Simulation summary

TiSb2(110) on top of Mg2NF(001) by r2SCAN+rVV10 with HSE06 band edges (remark: this method failed a lab check: a barrier's change between two metals on one substrate) => barrier height ΦBn 1.33 eV, barrier height ΦBp 2.34 eV
InP(001)/CaSn3 interface by r2SCAN with HSE06 band edges (remark: this method failed its lab check) => barrier height ΦBn 0.15 eV, barrier height ΦBp 1.19 eV
monolayer SnO on PdTe2 by r2SCAN+rVV10 with HSE06 band edges (remark: this method failed a lab check: a barrier's change between two contacts, against spectra) => barrier height ΦBn 2.157 eV, barrier height ΦBp 1.831 eV
C2/m NbAs2(001) on R3m BaTiO3(11-20) by r2SCAN+rVV10 with HSE06 band edges (remark: this method failed a lab check: a barrier's change between two metals on one substrate) => barrier height ΦBn 0.21 eV, barrier height ΦBp 3.45 eV
AlN(000-1)/Zr3Au interface by r2SCAN with HSE06 band edges (remark: this method failed its lab check) => barrier height ΦBn 1.13 eV, barrier height ΦBp 4.48 eV
WB2(0001) on top of BaAl2Te4(100) by r2SCAN+rVV10 with HSE06 band edges (remark: this method failed a lab check: a barrier's change between two metals on one substrate) => barrier height ΦBn 1.00 eV, barrier height ΦBp 1.02 eV
MoSi2(101) on top of Y2O3(110) by r2SCAN+rVV10 with HSE06 band edges (remark: this method failed a lab check: a barrier's change between two metals on one substrate) => barrier height ΦBn 1.80 eV, barrier height ΦBp 3.88 eV
TiN(100) on top of CsF(100) by r2SCAN+rVV10 with HSE06 band edges (remark: this method failed a lab check: a barrier's change between two metals on one substrate) => barrier height ΦBn 0.317 eV, barrier height ΦBp 7.03 eV
PdCoO2(0001) on top of In2O3(100), lattice match 2 by r2SCAN+rVV10 with HSE06 band edges (remark: this method failed a lab check: a barrier's change between two metals on one substrate) => barrier height ΦBn -0.0224 eV, barrier height ΦBp 2.63 eV
TaC(100) on top of BeAl2O4(100) by r2SCAN+rVV10 with HSE06 band edges (remark: this method failed a lab check: a barrier's change between two metals on one substrate) => barrier height ΦBn 4.72 eV, barrier height ΦBp 3.68 eV
monolayer PtSe2 on a Pb(111) electrode by r2SCAN+rVV10 with HSE06 band edges (remark: this method failed a lab check: a barrier's change between two contacts, against spectra) => barrier height ΦBn 0.648 eV, barrier height ΦBp 1.093 eV
HgIn(01-12) on top of MoSe2(0001) by r2SCAN+rVV10 with HSE06 band edges (remark: this method failed a lab check: a barrier's change between two metals on one substrate) => barrier height ΦBn 0.32 eV, barrier height ΦBp 1.08 eV